Calculated properties

Within r2SCAN+rVV10, Ba3SSe2 in C2/c is found to have a vibrational free energy F_vib at T = 50 K of 19 meV per atom, a vibrational free energy F_vib at T = 100 K of 13 meV per atom, a vibrational free energy F_vib at T = 200 K of -15 meV per atom, a vibrational free energy F_vib at T = 298 K of -54 meV per atom, a vibrational free energy F_vib at T = 600 K of -220 meV per atom and a vibrational free energy F_vib at T = 1000 K of -499 meV per atom.
Within r2SCAN+U, CrF8H2Na2 in C2/m is found to have a vibrational free energy F_vib at T = 50 K of 88 meV per atom, a vibrational free energy F_vib at T = 100 K of 86 meV per atom, a vibrational free energy F_vib at T = 200 K of 75 meV per atom, a vibrational free energy F_vib at T = 298 K of 56 meV per atom, a vibrational free energy F_vib at T = 600 K of -37 meV per atom and a vibrational free energy F_vib at T = 1000 K of -214 meV per atom.
Ag2AlTe3 in Cc was studied in r2SCAN+rVV10, where its vibrational free energy F_vib at T = 50 K equals 21 meV per atom, its vibrational free energy F_vib at T = 100 K equals 13 meV per atom, its vibrational free energy F_vib at T = 200 K equals -16 meV per atom, its vibrational free energy F_vib at T = 298 K equals -57 meV per atom, its vibrational free energy F_vib at T = 600 K equals -225 meV per atom and its vibrational free energy F_vib at T = 1000 K equals -508 meV per atom.
NH4CsF2 in Pnma was studied in DFT (r2SCAN), where its vibrational free energy F_vib at T = 50 K equals 183 meV per atom, its vibrational free energy F_vib at T = 100 K equals 180 meV per atom, its vibrational free energy F_vib at T = 200 K equals 167 meV per atom, its vibrational free energy F_vib at T = 298 K equals 149 meV per atom, its vibrational free energy F_vib at T = 600 K equals 68 meV per atom and its vibrational free energy F_vib at T = 1000 K equals -81 meV per atom.
Within DFT (r2SCAN), ClO4STlZn in P21/c is found to have a vibrational free energy F_vib at T = 50 K of 69 meV per atom, a vibrational free energy F_vib at T = 100 K of 64 meV per atom, a vibrational free energy F_vib at T = 200 K of 46 meV per atom, a vibrational free energy F_vib at T = 298 K of 20 meV per atom, a vibrational free energy F_vib at T = 600 K of -96 meV per atom and a vibrational free energy F_vib at T = 1000 K of -302 meV per atom.
Within r2SCAN+U, La3MoO7 in P212121 is found to have a vibrational free energy F_vib at T = 50 K of 55 meV per atom, a vibrational free energy F_vib at T = 100 K of 53 meV per atom, a vibrational free energy F_vib at T = 200 K of 41 meV per atom, a vibrational free energy F_vib at T = 298 K of 21 meV per atom, a vibrational free energy F_vib at T = 600 K of -79 meV per atom and a vibrational free energy F_vib at T = 1000 K of -268 meV per atom.
Within r2SCAN+U, Fe2O5Rb4 in C2/c is found to have a vibrational free energy F_vib at T = 50 K of 43 meV per atom, a vibrational free energy F_vib at T = 100 K of 39 meV per atom, a vibrational free energy F_vib at T = 200 K of 19 meV per atom, a vibrational free energy F_vib at T = 298 K of -10 meV per atom, a vibrational free energy F_vib at T = 600 K of -138 meV per atom and a vibrational free energy F_vib at T = 1000 K of -366 meV per atom.
Within r2SCAN+rVV10, ordered Rb0.5K0.5CdP in P-3m1 is found to have a vibrational free energy F_vib at T = 50 K of 25 meV per atom, a vibrational free energy F_vib at T = 100 K of 18 meV per atom, a vibrational free energy F_vib at T = 200 K of -7 meV per atom, a vibrational free energy F_vib at T = 298 K of -44 meV per atom, a vibrational free energy F_vib at T = 600 K of -200 meV per atom and a vibrational free energy F_vib at T = 1000 K of -466 meV per atom.
Within DFT (r2SCAN), C6Cd2N6Os in P-31m is found to have a vibrational free energy F_vib at T = 50 K of 101 meV per atom, a vibrational free energy F_vib at T = 100 K of 99 meV per atom, a vibrational free energy F_vib at T = 200 K of 88 meV per atom, a vibrational free energy F_vib at T = 298 K of 70 meV per atom, a vibrational free energy F_vib at T = 600 K of -18 meV per atom and a vibrational free energy F_vib at T = 1000 K of -184 meV per atom.
Within r2SCAN+U, alpha-quartz-type FeO4P is found to have a vibrational free energy F_vib at T = 50 K of 90 meV per atom, a vibrational free energy F_vib at T = 100 K of 88 meV per atom, a vibrational free energy F_vib at T = 200 K of 78 meV per atom, a vibrational free energy F_vib at T = 298 K of 62 meV per atom, a vibrational free energy F_vib at T = 600 K of -18 meV per atom and a vibrational free energy F_vib at T = 1000 K of -176 meV per atom.
Ag2F8InNi in P2/m was studied in r2SCAN+U, where its vibrational free energy F_vib at T = 50 K equals 41 meV per atom, its vibrational free energy F_vib at T = 100 K equals 38 meV per atom, its vibrational free energy F_vib at T = 200 K equals 21 meV per atom, its vibrational free energy F_vib at T = 298 K equals -5 meV per atom, its vibrational free energy F_vib at T = 600 K equals -126 meV per atom and its vibrational free energy F_vib at T = 1000 K equals -345 meV per atom.
C6H9N3S3 in P63/m was studied in r2SCAN+rVV10, where its vibrational free energy F_vib at T = 50 K equals 197 meV per atom, its vibrational free energy F_vib at T = 100 K equals 195 meV per atom, its vibrational free energy F_vib at T = 200 K equals 188 meV per atom, its vibrational free energy F_vib at T = 298 K equals 178 meV per atom, its vibrational free energy F_vib at T = 600 K equals 124 meV per atom and its vibrational free energy F_vib at T = 1000 K equals 14 meV per atom.
Within r2SCAN+rVV10, Cd2HgSSe2 in Cmc21 is found to have a vibrational free energy F_vib at T = 50 K of 22 meV per atom, a vibrational free energy F_vib at T = 100 K of 14 meV per atom, a vibrational free energy F_vib at T = 200 K of -14 meV per atom, a vibrational free energy F_vib at T = 298 K of -54 meV per atom, a vibrational free energy F_vib at T = 600 K of -220 meV per atom and a vibrational free energy F_vib at T = 1000 K of -500 meV per atom.
Within DFT (r2SCAN), O3TeZn in Pbca is found to have a vibrational free energy F_vib at T = 50 K of 60 meV per atom, a vibrational free energy F_vib at T = 100 K of 57 meV per atom, a vibrational free energy F_vib at T = 200 K of 45 meV per atom, a vibrational free energy F_vib at T = 298 K of 24 meV per atom, a vibrational free energy F_vib at T = 600 K of -77 meV per atom and a vibrational free energy F_vib at T = 1000 K of -266 meV per atom.
Within DFT (r2SCAN), gamma2-Al8Mn5 is found to have a vibrational free energy F_vib at T = 50 K of 44 meV per atom, a vibrational free energy F_vib at T = 100 K of 42 meV per atom, a vibrational free energy F_vib at T = 200 K of 30 meV per atom, a vibrational free energy F_vib at T = 298 K of 9 meV per atom, a vibrational free energy F_vib at T = 600 K of -98 meV per atom and a vibrational free energy F_vib at T = 1000 K of -298 meV per atom.
Ca3Ge5O14Zn in P321 was studied in DFT (r2SCAN), where its vibrational free energy F_vib at T = 50 K equals 70 meV per atom, its vibrational free energy F_vib at T = 100 K equals 68 meV per atom, its vibrational free energy F_vib at T = 200 K equals 59 meV per atom, its vibrational free energy F_vib at T = 298 K equals 42 meV per atom, its vibrational free energy F_vib at T = 600 K equals -46 meV per atom and its vibrational free energy F_vib at T = 1000 K equals -216 meV per atom.
C2H10N2O12S4Zn3 in C2/c was studied in r2SCAN+rVV10, where its vibrational free energy F_vib at T = 50 K equals 162 meV per atom, its vibrational free energy F_vib at T = 100 K equals 160 meV per atom, its vibrational free energy F_vib at T = 200 K equals 152 meV per atom, its vibrational free energy F_vib at T = 298 K equals 138 meV per atom, its vibrational free energy F_vib at T = 600 K equals 72 meV per atom and its vibrational free energy F_vib at T = 1000 K equals -58 meV per atom.
FeNiS4 in P21/c was studied in DFT (r2SCAN), where its vibrational free energy F_vib at T = 50 K equals 53 meV per atom, its vibrational free energy F_vib at T = 100 K equals 52 meV per atom, its vibrational free energy F_vib at T = 200 K equals 43 meV per atom, its vibrational free energy F_vib at T = 298 K equals 26 meV per atom, its vibrational free energy F_vib at T = 600 K equals -66 meV per atom and its vibrational free energy F_vib at T = 1000 K equals -245 meV per atom.
Within r2SCAN+rVV10, C5H8F4N2O in C2/c is found to have a vibrational free energy F_vib at T = 50 K of 195 meV per atom, a vibrational free energy F_vib at T = 100 K of 193 meV per atom, a vibrational free energy F_vib at T = 200 K of 186 meV per atom, a vibrational free energy F_vib at T = 298 K of 176 meV per atom, a vibrational free energy F_vib at T = 600 K of 123 meV per atom and a vibrational free energy F_vib at T = 1000 K of 15 meV per atom.
ordered W0.5Mo0.5SeS in P-3m1 was studied in r2SCAN+rVV10, where its vibrational free energy F_vib at T = 50 K equals 45 meV per atom, its vibrational free energy F_vib at T = 100 K equals 43 meV per atom, its vibrational free energy F_vib at T = 200 K equals 30 meV per atom, its vibrational free energy F_vib at T = 298 K equals 8 meV per atom, its vibrational free energy F_vib at T = 600 K equals -99 meV per atom and its vibrational free energy F_vib at T = 1000 K equals -300 meV per atom.
Within r2SCAN+rVV10, InAl3Sb4 in P-43m is found to have a vibrational free energy F_vib at T = 50 K of 32 meV per atom, a vibrational free energy F_vib at T = 100 K of 27 meV per atom, a vibrational free energy F_vib at T = 200 K of 6 meV per atom, a vibrational free energy F_vib at T = 298 K of -25 meV per atom, a vibrational free energy F_vib at T = 600 K of -163 meV per atom and a vibrational free energy F_vib at T = 1000 K of -406 meV per atom.
Within DFT (r2SCAN), CrP4 in C2/c is found to have a vibrational free energy F_vib at T = 50 K of 60 meV per atom, a vibrational free energy F_vib at T = 100 K of 59 meV per atom, a vibrational free energy F_vib at T = 200 K of 51 meV per atom, a vibrational free energy F_vib at T = 298 K of 36 meV per atom, a vibrational free energy F_vib at T = 600 K of -49 meV per atom and a vibrational free energy F_vib at T = 1000 K of -218 meV per atom.
RbSr(CO3)F in P-6m2 was studied in DFT (r2SCAN), where its vibrational free energy F_vib at T = 50 K equals 75 meV per atom, its vibrational free energy F_vib at T = 100 K equals 72 meV per atom, its vibrational free energy F_vib at T = 200 K equals 56 meV per atom, its vibrational free energy F_vib at T = 298 K equals 32 meV per atom, its vibrational free energy F_vib at T = 600 K equals -76 meV per atom and its vibrational free energy F_vib at T = 1000 K equals -272 meV per atom.
Within DFT (r2SCAN), AuLa4LiO8 in Cmmm is found to have a vibrational free energy F_vib at T = 50 K of 52 meV per atom, a vibrational free energy F_vib at T = 100 K of 50 meV per atom, a vibrational free energy F_vib at T = 200 K of 38 meV per atom, a vibrational free energy F_vib at T = 298 K of 18 meV per atom, a vibrational free energy F_vib at T = 600 K of -84 meV per atom and a vibrational free energy F_vib at T = 1000 K of -277 meV per atom.